DFT results

Q: What does r²SCAN give for NbZrBa2O6 [Fm-3m]?
A: The cell volume (Z = 4) is 572.4 Å³ and the volume per atom is 14.31 Å³.

Task: estimate the r²SCAN result for Ga2IrNiLa [P4/nmm].
Answer: unit-cell volume (10 atoms) 182.5 Å³

Task: estimate the DFT-LDA result for black phosphorus [Cmce].
Answer: unit cell volume (8 atoms) 141.4 Å³ and volume per atom 17.67 Å³

Task: estimate the rev-vdW-DF2 result for TeSbCl [P3m1].
Answer: unit cell volume 93.08 Å³ and number of formula units Z 1

Q: What does SevenNet-0 (machine-learned potential) give for AgRbC2 [P42/mmc]?
A: The unit-cell volume (8 atoms) is 222.5 Å³ and the volume per atom is 27.81 Å³.

Task: estimate the HSE result for Cu4RhMo [F-43m].
Answer: unit cell volume (24 atoms) 298.4 Å³ and volume per atom 12.43 Å³

Task: estimate the HSE result for BiBaK [P-62m].
Answer: cell volume (Z = 3) 408.9 Å³ and volume per atom 45.43 Å³

Q: What does PET-MAD-S 1.6+D3(BJ) (machine-learned potential) give for WTiLi2F12 [R-3m]?
A: The volume of the unit cell (hexagonal axes, Z = 3) is 734.5 Å³.

Task: estimate the r2SCAN+U+rVV10 result for FeWBr3Cl3 [Cc].
Answer: cell volume V (Z = 4) 852.8 Å³ and volume per atom 26.65 Å³

Task: estimate the r2SCAN+U result for BaV10O17 [C2/c].
Answer: unit cell volume (112 atoms) 1213 Å³

Q: What does PET-OMAD-S (machine-learned potential) give for delafossite cuprous aluminate [R-3m]?
A: The unit cell volume (hexagonal axes, 12 atoms) is 119.0 Å³.

Task: estimate the r²SCAN result for LiKSSe4 [I-4].
Answer: unit-cell volume 429.1 Å³ and number of formula units Z 2

Q: What does HSE12 give for Mg2Zn2SnPbO8 [C2/m]?
A: The cell volume V (Z = 2) is 328.1 Å³.

Task: estimate the MACE-MPA-0 (machine-learned potential) result for InBN2 [Pmmn].
Answer: cell volume V 101.1 Å³, number of formula units Z 2 and volume per atom 12.64 Å³

Task: estimate the SevenNet-0 (machine-learned potential) result for PbLi2Se3 [Imm2] (remark: doubtful: it relaxed to a cell whose proportions differ from the given one's by over 8%).
Answer: cell volume (Z = 2) 315.6 Å³ and volume per atom 26.30 Å³

Q: What does Stillinger-Weber (force field) give for ZnCd4S4Te [R3m]?
A: The unit-cell volume (hexagonal axes) is 758.0 Å³, the number of formula units Z is 3 and the volume per atom is 25.27 Å³.

Q: What does DFT-LDA give for Mg2SiGeSb4 [I-4]?
A: The volume of the unit cell is 482.1 Å³ and the number of formula units Z is 2.

Task: estimate the r²SCAN result for Mg5SrTe5Se [Cm].
Answer: unit-cell volume (Z = 2) 650.6 Å³

Q: What does r2SCAN+rVV10 give for Gd2AsBr2 [P-3m1]?
A: The conventional cell volume (5 atoms) is 143.2 Å³.

Task: estimate the r2SCAN-L result for MoW2Nb [Fm-3m].
Answer: cell volume (Z = 4) 262.9 Å³

Q: What does r2SCAN+SOC give for Pd5La [F-43m]?
A: The unit cell volume is 432.3 Å³, the number of atoms in the cell is 24 and the volume per atom is 18.01 Å³.

Q: What does PET-MAD-S 1.6 (machine-learned potential) give for Heusler Pd2LiGe?
A: The cell volume V (Z = 4) is 219.0 Å³.

Task: estimate the DFT-LDA result for SnCdF6 [R-3] (remark: doubtful: it relaxed to a cell whose proportions differ from the given one's by over 8%).
Answer: conventional cell volume (hexagonal axes) 318.9 Å³, number of formula units Z 3 and volume per atom 13.29 Å³

Task: estimate the GGA-PBE result for WTi [Cmmm].
Answer: unit cell volume 64.69 Å³, number of formula units Z 2 and volume per atom 16.17 Å³